Computed values

At the r2SCAN level, CaLaAu2Zn2 (P-3m1) shows an absorptive part of the interband relative permittivity at 0.5 eV of 92, an absorptive part of the interband relative permittivity at 0.75 eV of 46, an absorptive part of the interband relative permittivity at 1 eV of 33, an absorptive part of the interband relative permittivity at 1.25 eV of 19, an absorptive part of the interband relative permittivity at 1.5 eV of 13 and an absorptive part of the interband relative permittivity at 2 eV of 10.
At the r2SCAN level, MgIn2TiO6 (R3) (for T = 300 K) shows a cubic anharmonic force as a percentage of the harmonic force at classical thermal displacements of 15, a Γ_4ph as a percentage of Γ_total for heat-carrying phonons of 5 and a percent of lattice heat conduction due to interband phonon tunneling of 4.
At the r2SCAN+rVV10 level, C9H17B10NO (P-1) shows a me* (13° from [1−10]) of 4.5 m_0 and a me* (25° from [111]) of 9.0 m_0.
According to HSE06, NaSr2CeS4 (P2/m) has a calculated band-gap energy of 2.6 eV.
According to r2SCAN+U, Cs2UBr5F (Cm) has a magnitude of the U spin magnetic moment with spin-orbit coupling of 1.50 Bohr magnetons and a net μ_spin (SOC) of 1.89 μB per formula unit.
At the r2SCAN+U level, CrPaSb2O8 (Cmmm) shows a magnetic moment of 0.0 μ_B/atom.
At the a fit to the RPA's screening (on r2SCAN's bands) level, α-Bi2O3 shows an inverse range of the dielectric screening of 1.30 Å⁻¹.
At the r2SCAN with HSE06 band edges level, Te on Bi's site in DyPdBi (F-43m) (in the growth that favours it most) shows a ΔHf (EF = E_VBM + Eg/2) of 0.65 eV.